With DFT (r2SCAN), we obtain for Ba3Ga2ZrO8 (P-3m1) a field gradient Vzz (Ga) of -9.62 ×10²¹ V/m², a field gradient's asymmetry (Ga) of 0.00, a quadrupole coupling size (Ga) of 39.8 MHz, a highest NQR line (Ga) of 19.9 MHz, a field gradient Vzz (Zr) of -2.67 ×10²¹ V/m² and a field gradient's asymmetry (Zr) of 0.00. Calculations on orthorhombic InIr5Mg6 (Cmmm) with DFT (r2SCAN) yield a resistivity times mean free path along worst axis of 22.2 ×10⁻¹⁶ Ω m². With DFT (r2SCAN), we obtain for rhombohedral CFLa2 (R3m) a colour CIELAB (L*) of 61, a colour CIELAB (a*) of 6, a colour CIELAB (b*) of -10 and a colour CIELAB (C*) of 12. Calculations on monoclinic LaPrS4Tl2 (P2/m) with r2SCAN+rVV10 (remark: 4f levels left out) yield an energy above hull of 4 meV/atom, a density of 5.95 g/cm³ and a formation energy with spin-orbit coupling of -1.666 eV/atom.